{"compound": "Sr5PoSe4", "space_group": "I4/m", "method": "r²SCAN+rVV10 shifted to the HSE06 gap", "refractive index extrapolated to infinite wavelength": 2.24, "optical permittivity ε_opt": 5.03, "optical constant n at 589 nm": 2.37, "long-wavelength Δn": 0.000, "birefringence (λ = 589 nm)": 0.001, "Abbe number": 12}
{"compound": "Mg2GaVO6", "space_group": "R3", "method": "r²SCAN shifted to the HSE06 gap", "refractive index extrapolated to infinite wavelength": 2.15, "optical permittivity ε_opt": 4.62, "optical constant n at 589 nm": 2.25, "long-wavelength Δn": 0.122, "birefringence (λ = 589 nm)": 0.143, "Abbe number": 16}
{"compound": "Cs3Np3ZrSe8", "space_group": "R-3m", "method": "r²SCAN+rVV10 shifted to the HSE06 gap", "refractive index extrapolated to infinite wavelength": 2.49, "optical permittivity ε_opt": 6.20, "optical constant n at 589 nm": 2.17, "long-wavelength Δn": 0.426, "birefringence (λ = 589 nm)": 0.147, "direct absorption onset at α = 1 μm⁻¹ [eV]": 1.52}
{"compound": "Ba2Ti3Ru4O18", "space_group": "P21/c", "method": "r²SCAN shifted to the HSE06 gap", "refractive index extrapolated to infinite wavelength": 2.73, "optical permittivity ε_opt": 7.46, "optical constant n at 589 nm": 3.23, "long-wavelength Δn": 0.214, "birefringence (λ = 589 nm)": 0.477, "direct absorption onset at α = 1 μm⁻¹ [eV]": 1.87}
{"compound": "C15H10N2O2S", "space_group": "Cc", "method": "r²SCAN+rVV10 shifted to the HSE06 gap", "refractive index extrapolated to infinite wavelength": 1.82, "optical permittivity ε_opt": 3.30, "optical constant n at 589 nm": 1.87, "long-wavelength Δn": 0.263, "birefringence (λ = 589 nm)": 0.304, "Abbe number": 19}
{"compound": "NaPrCu2F8", "space_group": "I422", "method": "r²SCAN shifted to the HSE06 gap", "refractive index extrapolated to infinite wavelength": 1.49, "optical permittivity ε_opt": 2.21, "optical constant n at 589 nm": 1.50, "long-wavelength Δn": 0.024, "birefringence (λ = 589 nm)": 0.026, "Abbe number": 82}
{"compound": "KLi2CeCl6", "space_group": "R3", "method": "r²SCAN+U shifted to the HSE06 gap", "refractive index extrapolated to infinite wavelength": 1.62, "optical permittivity ε_opt": 2.62, "optical constant n at 589 nm": 1.63, "long-wavelength Δn": 0.010, "birefringence (λ = 589 nm)": 0.010, "Abbe number": 61}
{"compound": "Ag2Cr3TaS8", "space_group": "P2/m", "method": "r²SCAN shifted to the HSE06 gap", "refractive index extrapolated to infinite wavelength": 3.21, "optical permittivity ε_opt": 10.3, "optical constant n at 589 nm": 3.90, "long-wavelength Δn": 0.308, "birefringence (λ = 589 nm)": 0.794, "direct absorption onset at α = 1 μm⁻¹ [eV]": 1.44}